First-principles data

Pm-3m ScPt3(110) on Pbam PbZrO3(001)
functional: r2SCAN+rVV10 with HSE06 band edges
remark: this method failed a lab check: a barrier's change between two metals on one substrate
electron barrier: 1.40 eV
hole barrier: 2.13 eV

Ni5Pt2 in C2/m
functional: DFT-r2SCAN
elastic constant (C44): 111 GPa
elastic constant (C55): 85.1 GPa
elastic constant (C66): 113 GPa
elastic constant (C15): -37.5 GPa
elastic constant (C25): 1.2 GPa
elastic constant (C35): 31.9 GPa

sulvanite-type Cu3Se4V
functional: ensemble Monte Carlo (on r2SCAN's valleys corrected by HSE06)
drift velocity of electrons at 20 kV/cm: 0.0425 10⁷ cm/s

K3YBi2Se6 in C2/m
functional: r2SCAN+rVV10
calculated band gap: 2.20 eV

SrZn12 in Fm-3c
functional: DFT-r2SCAN
density: 6.83 g/cm³
energy above competing phases: 1 meV/atom
cohesive energy: 1.72 eV/atom
states at Fermi level: 0.28 per eV per atom

BaCl2N6Sr in Pm
functional: DFT-PBEsol
shear modulus (Hill average): 21.33 GPa
Young's modulus (Hill average): 54.76 GPa
highest zone-centre vibration of the computed cell: 2144 cm⁻¹
energy of mixing from BaN3Cl and SrN3Cl in the P21/m structure: 5.591 meV/atom
Poisson's ratio (Hill average): 0.283
longitudinal speed of sound in a polycrystal: 4.441 km/s

NiSiV in Pnma, neutral missing vanadium atom (Va_V), V-rich
functional: DFT-r2SCAN
formation energy: 2.32 eV

LaO9Te2Tl3 in P6_3/mmc
functional: DFT-r2SCAN
calculated least direct gap: 3.03 eV
calculated band gap with spin-orbit coupling: 2.98 eV